Simulation summary

Q: What does r2SCAN+rVV10 with HSE06 band edges give for I-42d ZnGeAs2(101) deposited on I-42d CdSnP2(101), lattice match 3 (remark: not checked against measurements)?
A: The valence band offset of the film with respect to the substrate is 0.46 eV and the conduction band offset of the film with respect to the substrate is 0.28 eV.

Q: What does r2SCAN+rVV10 with HSE06 band edges give for Cm ScAl3N4(010) [wurtzite (11-20)] on C2/m NiPS3(001)?
A: The valence band offset of the film with respect to the substrate is 0.611 eV and the conduction band offset of the film with respect to the substrate is 2.66 eV.

Task: estimate the r2SCAN+rVV10 with HSE06 band edges result for Pnma MoO3(100) deposited on Fd-3m ZnGa2O4(100).
Answer: valence band offset of the film with respect to the substrate -0.16 eV and conduction band offset of the film with respect to the substrate -1.38 eV

Task: estimate the r2SCAN+rVV10 with HSE06 band edges result for Fm-3m CaS(100) deposited on Fm-3m MgSe(100).
Answer: valence band offset of the film with respect to the substrate -0.886 eV and conduction band offset of the film with respect to the substrate -0.0279 eV

Q: What does r2SCAN+rVV10 with HSE06 band edges give for R-3m NaInS2(10-14) on R-3m NaHoS2(10-14) (remark: 4f levels left out)?
A: The valence band offset of the film with respect to the substrate is 0.119 eV and the conduction band offset of the film with respect to the substrate is -0.187 eV.

Q: What does r2SCAN+rVV10 with HSE06 band edges give for P-4m2 InGaP2(112) [zincblende (110)] deposited on Fd-3m MgAl2O4(110)?
A: The valence band offset of the film with respect to the substrate is 3.48 eV and the conduction band offset of the film with respect to the substrate is -2.01 eV.

Q: What does r2SCAN+rVV10 with HSE06 band edges give for Pnma LaYO3(001) on Immm K2PtS2(011)?
A: The valence band offset of the film with respect to the substrate is -1.25 eV and the conduction band offset of the film with respect to the substrate is 2.70 eV.

Task: estimate the r2SCAN+rVV10 with HSE06 band edges result for F-43m SiC(111)B on F-43m BP(111)A, fit 3 (remark: not checked against measurements).
Answer: valence band offset of the film with respect to the substrate -1.84 eV and conduction band offset of the film with respect to the substrate -1.57 eV

Task: estimate the r2SCAN+rVV10 with HSE06 band edges result for I4/mmm SrO2(001) deposited on F-43m ZnS(100).
Answer: valence band offset of the film with respect to the substrate -0.622 eV and conduction band offset of the film with respect to the substrate 0.679 eV

Task: estimate the hybrid DFT (HSE06) result for P-4m2 Si3Ge(112) [diamond structure (110)] deposited on P-4m2 AlGaAs2(112) [zincblende (110)] (remark: not checked against measurements).
Answer: valence band offset of the film with respect to the substrate 0.33 eV and conduction band offset of the film with respect to the substrate -0.60 eV

Task: estimate the r2SCAN+rVV10 with HSE06 band edges result for Fd-3m MgAl2O4(100) on Fm-3m MgO(100).
Answer: valence band offset of the film with respect to the substrate -1.60 eV and conduction band offset of the film with respect to the substrate -1.02 eV

Q: What does r2SCAN+rVV10 with HSE06 band edges give for Pm-3m KZnF3(100) deposited on P-42m AgIn5Se8(001)?
A: The valence band offset of the film with respect to the substrate is -1.67 eV and the conduction band offset of the film with respect to the substrate is 3.52 eV.

Q: What does r2SCAN+rVV10 with HSE06 band edges give for P63/mmc BaAgP(0001) on Fm-3m CaF2(111)?
A: The valence band offset of the film with respect to the substrate is 8.72 eV and the conduction band offset of the film with respect to the substrate is -0.0375 eV.

Task: estimate the hybrid DFT (HSE06) result for I-42d MgGeP2(001) deposited on I-42d CdSnP2(100) (remark: not checked against measurements).
Answer: valence band offset of the film with respect to the substrate -0.29 eV and conduction band offset of the film with respect to the substrate 0.59 eV

Task: estimate the r2SCAN+rVV10 with HSE06 band edges result for R-3 ZnPdF6(0001) on R-3m YOF(0001).
Answer: valence band offset of the film with respect to the substrate -2.60 eV and conduction band offset of the film with respect to the substrate -5.36 eV

Q: What does r2SCAN+rVV10 give for I-42d CuAlSe2(110) deposited on I-42d ZnSnP2(110) (remark: not checked against measurements)?
A: The valence band offset of the film with respect to the substrate is 0.06 eV and the conduction band offset of the film with respect to the substrate is 0.29 eV.